1. Zr5BN4 (R-3m), (10-110) surface: the study of adsorption in HSE06+D4 (starting from r²SCAN's structures) energy of adsorption of hydrogen from D4-corrected HSE06 -0.82 eV
2. chalcopyrite ZnGeP2, (102) slab: the study of adsorption in HSE06+D4 (starting from r²SCAN+rVV10's structures) energy of adsorption of hydrogen from D4-corrected HSE06 -0.74 eV
3. LaPd6Ga4 (P-6m2), (20-21) surface: the study of adsorption in HSE06+D4 (starting from r²SCAN's structures) energy of adsorption of hydrogen from D4-corrected HSE06 -0.69 eV, energy of adsorption of CO from the D4-corrected HSE06 hybrid functional -1.64 eV, HSE06-D4 adsorption energy of H relative to that of CO 0.95 eV
4. TiW (Cmmm), (010) surface: the study of adsorption in HSE06+D4 (starting from r²SCAN's structures) energy of adsorption of hydrogen from D4-corrected HSE06 -1.28 eV
5. NbCoB2 (Pnma), (210) slab: the study of adsorption in HSE06+D4 (starting from r²SCAN's structures) energy of adsorption of hydrogen from D4-corrected HSE06 -1.06 eV, energy of adsorption of nitrogen from D4-corrected HSE06 -1.63 eV, hydrogen adsorption energy minus nitrogen adsorption energy using HSE06 with the D4 dispersion correction 0.57 eV